DFT results

compound, space group, method, result
B2Be7C3, R3m, PBE, cell volume V (hexagonal axes) 243.7 Å³; number of formula units Z 3; volume per atom 6.770 Å³
CrVO4-type indium phosphate, -, HSE06, cell volume V (24 atoms) 294.2 Å³; volume per atom 12.26 Å³
C4NbSiTi2, P3m1, r²SCAN, cell volume V 101.2 Å³; number of atoms in the cell 8
In3GaAlSb5, R3m, r²SCAN, "cell volume V (hexagonal axes, 30 atoms) 982.8 Å³"
ZrTi5N8, Cmmm, OFR2, cell volume V 298.0 Å³; number of formula units Z 2
Al6Y2Zr, P6/mmm, r²SCAN, cell volume V 178.2 Å³; number of formula units Z 1
AlCu2InTe4, I-4, optB88-vdW, cell volume V 472.9 Å³; number of formula units Z 2
germanium, -, MACE-MPA-0 (machine-learned potential), cell volume V 187.1 Å³; number of atoms in the cell 8